First-principles data

## Pd2Te3 (R-3)
MACE-MPA-0 (machine-learned potential) results
unit-cell volume (hexagonal axes): 746.7 Å³
number of atoms in the cell: 30

## marcasite-type ruthenium diphosphide
BLYP results
unit-cell volume (Z = 2): 93.54 Å³
volume per atom: 15.59 Å³

## MnPtSe3 (C2/m)
r²SCAN+rVV10 results
cell volume V: 430.2 Å³
number of formula units Z: 4

## NaSr2NpTe4 (P2/m)
r²SCAN+rVV10 results
volume of the conventional unit cell (8 atoms): 277.4 Å³

## CrVO4-type titanium(III) phosphate
r²SCAN+U results
cell volume: 270.7 Å³
number of atoms in the cell: 24

## La2CuGaAl6 (P4mm)
HISS results
unit-cell volume (Z = 1): 200.8 Å³

## Cl₂F₄HfK₂ (C2/m, monoclinic)
GGA-PBEsol results
cell volume (18 atoms): 368.7 Å³

## RhCo3Ni2Cu6 (I4/mmm)
r²SCAN results
cell volume V: 277.6 Å³
number of atoms in the cell: 24